Calculated properties

Q: What does r2SCAN give for Eu$_{3}$Gd(PO$_{4}$)$_{4}$ in Cm?
A: The mean Bader atomic volume of europium is 14.4 Å3, the mean Bader atomic volume of gadolinium is 13.8 Å3, the mean Bader atomic volume of phosphorus is 2.8 Å3 and the mean Bader atomic volume of oxygen is 14.6 Å3.

Task: estimate the r2SCAN result for Ba2Rh4Ge5 in Cmcm.
Answer: mean Bader atomic volume of barium 25.2 Å3, mean Bader atomic volume of rhodium 19.8 Å3 and mean Bader atomic volume of germanium 18.7 Å3

Q: What does r2SCAN give for Y$_{3}$Ag$_{4}$Al$_{4}$ in Immm?
A: The mean Bader atomic volume of yttrium is 16.6 Å3, the mean Bader atomic volume of silver is 26.3 Å3 and the mean Bader atomic volume of aluminum is 18.2 Å3.

Task: estimate the r2SCAN result for MgZr$_{2}$Cu in P4mm.
Answer: mean Bader atomic volume of magnesium 8.8 Å3, mean Bader atomic volume of zirconium 23.2 Å3 and mean Bader atomic volume of copper 24.5 Å3

Q: What does r2SCAN give for Fe$_{3}$Co$_{7}$ in C2/m?
A: The mean Bader atomic volume of iron is 10.8 Å3 and the mean Bader atomic volume of cobalt is 11.4 Å3.

Task: estimate the r2SCAN result for Ca$_{5}$Zn$_{2}$Bi in I4/mcm.
Answer: mean Bader atomic volume of calcium 18.2 Å3, mean Bader atomic volume of zinc 43.2 Å3 and mean Bader atomic volume of bismuth 63.8 Å3

Q: What does r2SCAN+rVV10 give for Cs$_{2}$Au$_{2}$ThSe$_{4}$ in C2/m?
A: The mean Bader atomic volume of cesium is 37.1 Å3, the mean Bader atomic volume of gold is 24.8 Å3, the mean Bader atomic volume of thorium is 21.3 Å3 and the mean Bader atomic volume of selenium is 32.2 Å3.

Task: estimate the r2SCAN+U result for NiPtIrO6 in P-31c.
Answer: mean Bader atomic volume of nickel 9.2 Å3, mean Bader atomic volume of platinum 12.0 Å3, mean Bader atomic volume of iridium 10.8 Å3 and mean Bader atomic volume of oxygen 10.8 Å3

Q: What does r2SCAN give for MgPt$_{3}$ in Cmmm?
A: The mean Bader atomic volume of magnesium is 5.1 Å3 and the mean Bader atomic volume of platinum is 18.6 Å3.

Q: What does r2SCAN give for Pd$_{6}$Cu$_{5}$Se in Immm?
A: The mean Bader atomic volume of palladium is 15.5 Å3, the mean Bader atomic volume of copper is 11.2 Å3 and the mean Bader atomic volume of selenium is 15.2 Å3.

Task: estimate the r2SCAN result for RhGeTe in P2$_{1}$.
Answer: mean Bader atomic volume of rhodium 18.0 Å3, mean Bader atomic volume of germanium 17.7 Å3 and mean Bader atomic volume of tellurium 24.7 Å3

Q: What does r2SCAN+rVV10 give for C$_{17}$H$_{16}$ClN$_{2}$O$_{2}$P in P$\bar{1}$?
A: The mean Bader atomic volume of carbon is 11.2 Å3, the mean Bader atomic volume of hydrogen is 5.9 Å3, the mean Bader atomic volume of phosphorus is 4.1 Å3, the mean Bader atomic volume of oxygen is 18.1 Å3, the mean Bader atomic volume of nitrogen is 14.8 Å3 and the mean Bader atomic volume of chlorine is 30.5 Å3.

Task: estimate the r2SCAN result for CaGa$_{3}$(BO$_{3}$)$_{4}$ in R32.
Answer: mean Bader atomic volume of calcium 11.7 Å3, mean Bader atomic volume of gallium 6.9 Å3, mean Bader atomic volume of boron 1.4 Å3 and mean Bader atomic volume of oxygen 13.0 Å3

Q: What does r2SCAN give for ThGe$_{2}$ in Cmcm?
A: The mean Bader atomic volume of thorium is 23.3 Å3 and the mean Bader atomic volume of germanium is 23.7 Å3.

Task: estimate the r2SCAN result for BaHfAu$_{2}$Ga$_{2}$ in P$\bar{6}$m2.
Answer: mean Bader atomic volume of barium 28.5 Å3, mean Bader atomic volume of hafnium 14.6 Å3, mean Bader atomic volume of gold 27.6 Å3 and mean Bader atomic volume of gallium 19.3 Å3

Q: What does r2SCAN give for Ba2AlF7 in C2/c?
A: The mean Bader atomic volume of barium is 23.8 Å3, the mean Bader atomic volume of aluminum is 3.2 Å3 and the mean Bader atomic volume of fluorine is 15.5 Å3.

Q: What does r2SCAN give for TbMn$_{2}$ in Cmcm?
A: The mean Bader atomic volume of terbium is 19.0 Å3 and the mean Bader atomic volume of manganese is 20.0 Å3.

Task: estimate the r2SCAN result for ZrNb5Mo6 in Immm.
Answer: mean Bader atomic volume of zirconium 13.8 Å3, mean Bader atomic volume of niobium 15.3 Å3 and mean Bader atomic volume of molybdenum 18.8 Å3

Task: estimate the r2SCAN result for AgTeSeO$_{6}$ in P$\bar{3}$1c.
Answer: mean Bader atomic volume of silver 18.2 Å3, mean Bader atomic volume of tellurium 9.1 Å3, mean Bader atomic volume of selenium 9.1 Å3 and mean Bader atomic volume of oxygen 13.7 Å3

Q: What does r2SCAN give for ScIr4Al3 in P4/mmm?
A: The mean Bader atomic volume of scandium is 8.6 Å3, the mean Bader atomic volume of iridium is 22.7 Å3 and the mean Bader atomic volume of aluminum is 4.6 Å3.

Task: estimate the r2SCAN result for Hf$_{5}$S$_{8}$ in C2/m.
Answer: mean Bader atomic volume of hafnium 12.8 Å3 and mean Bader atomic volume of sulfur 25.9 Å3

Task: estimate the r2SCAN result for Ag$_{3}$IrBr$_{2}$F$_{6}$ in C2/m.
Answer: mean Bader atomic volume of silver 20.1 Å3, mean Bader atomic volume of iridium 11.6 Å3, mean Bader atomic volume of bromine 29.6 Å3 and mean Bader atomic volume of fluorine 13.8 Å3

Q: What does r2SCAN give for Na$_{2}$CaTiO$_{4}$ in I$\bar{4}$2m?
A: The mean Bader atomic volume of sodium is 9.1 Å3, the mean Bader atomic volume of calcium is 14.3 Å3, the mean Bader atomic volume of titanium is 8.7 Å3 and the mean Bader atomic volume of oxygen is 20.3 Å3.

Task: estimate the r2SCAN result for AgGa(SeO$_{4}$)$_{2}$ in P$\bar{3}$.
Answer: mean Bader atomic volume of silver 19.6 Å3, mean Bader atomic volume of gallium 6.7 Å3, mean Bader atomic volume of selenium 8.0 Å3 and mean Bader atomic volume of oxygen 13.9 Å3